First-principles data

Compound; Space group; Case; Theory; Remark; Result
silicon diselenide (SiSe2); P21/c; As-for-Si substitution (AsSi), Wyckoff 4e, x = 0.34, y = 0.15, z = 0.72; r²SCAN+rVV10 with HSE06 band edges; -; "acceptor level (0/-) above E_v 1.68 eV; acceptor level (0/-) below E_c 1.41 eV"
germanium antimonide (GeSb); C2/m; at 300 kelvin; r²SCAN+rVV10; -; "κ_L along a 3.5 W/m·K; lattice thermal conductivity along the b axis 13 W/m·K; lattice thermal conductivity along the c axis 4.3 W/m·K"
Nb2 Ti3; I4/mmm; -; r2SCAN; -; magnetization M 0.0 μB per atom
Mo3 Se2 Te6 W1; P-6m2; -; r²SCAN+rVV10 shifted to the HSE06 gap; -; "calculated E_onset − E_g 0.65 eV; direct absorption onset at α = 10 μm⁻¹ 1.68 eV; direct absorption coefficient at 589 nm 31 per μm; ideal solar cell efficiency for a 0.5 μm thick absorber with direct absorption only 14.4 %"
LiRuF6; R-3; -; r²SCAN shifted to the HSE06 gap; -; "direct absorption onset at α = 1 μm⁻¹ 3.76 eV; calculated E_onset − E_g 0.13 eV; direct absorption onset at α = 10 μm⁻¹ 3.90 eV; direct absorption coefficient at 589 nm 0.00 per μm; ideal solar cell efficiency for a 0.5 μm thick absorber with direct absorption only 0.4 %"
tetragonal LaCuOS(102)/cubic CdTe(110) junction; -; -; r²SCAN+rVV10; -; "work of interfacial separation 0.38 J m⁻²; shortest distance across the interface 2.27 Å; interface dipole Δ -0.46 eV"
Ag2 Ga1 In1 O4; P-6m2; -; HSE06; -; calculated band gap 1.7 eV
Cs1 La2 O4 Rb1; P-6m2; -; PBEsol; -; "lowest zone-center optical phonon frequency (negative if imaginary) 34.78 cm^-1; ε_∞ (isotropic average) 4.047; direction-averaged lattice contribution to the thermal conductivity at room temperature 4.152 W/m·K; lattice thermal conductivity perpendicular to the c axis at room temperature 5.085 W/m·K; c-axis lattice thermal conductivity at room temperature 2.285 W/m·K; mean phonon thermal conductivity κ_ph at room temperature, excluding phonon-isotope scattering 4.163 W/m·K"
Ba1 La2 Mg3; P4/mmm; -; r2SCAN; -; "Drude plasma frequency 2.84 eV; Fermi velocity v_F (rms) 3.40 ×10⁵ m/s; ρλ 22.6 ×10⁻¹⁶ Ω m²; lowest plasma frequency ω_p 2.65 eV; Drude plasma energy (maximum over directions) 2.94 eV; resistivity–mean free path product along the best axis 20.7 ×10⁻¹⁶ Ω m²"
LiMn2(PO4)2·2H2O; P1; -; HSE06; -; calculated minimum direct band gap 2.31 eV
As4 Ga5 In2 P3; R3m; -; PBEsol; without LO-TO splitting; top zone-centre optical mode 361 cm^-1
Nb2PtPd3; Pmm2; -; r2SCAN; -; volume 16 Å^3/atom